Calculations on BaRh2In intermetallic (space group P6_3/mmc, hexagonal) with DFT (r2SCAN) yield a cohesive energy of 4.22 eV/atom, a states at Fermi level of 0.85 per eV per atom, an unenhanced Sommerfeld coefficient of 8.00 mJ/(mol K²) and a density of 7.33 g/cm³.

Calculations on the lithium neodymium tungsten oxide Li3Nd3W2O12 (space group Ia-3d, cubic) with DFT (r2SCAN) yield an isochoric heat capacity (50 K) of 56 J/(mol K), an isochoric heat capacity (100 K) of 142 J/(mol K), an isochoric heat capacity (200 K) of 288 J/(mol K), an isochoric heat capacity (298 K) of 374 J/(mol K), an isochoric heat capacity (600 K) of 460 J/(mol K) and an isochoric heat capacity (1000 K) of 484 J/(mol K).

With r2SCAN+rVV10, we obtain for the silver indium aluminum telluride AgIn4AlTe8 (space group P-42m, tetragonal) an isochoric heat capacity (50 K) of 176 J/(mol K), an isochoric heat capacity (100 K) of 272 J/(mol K), an isochoric heat capacity (200 K) of 325 J/(mol K), an isochoric heat capacity (298 K) of 337 J/(mol K), an isochoric heat capacity (600 K) of 346 J/(mol K) and an isochoric heat capacity (1000 K) of 349 J/(mol K).

With PBEsol+DMFT, we obtain for TiFe4Zn intermetallic (space group F-43m, cubic) (+1.6% biaxial strain parallel to (110)) an electronic heat capacity coefficient γ of 75.06 mJ/(mol K²).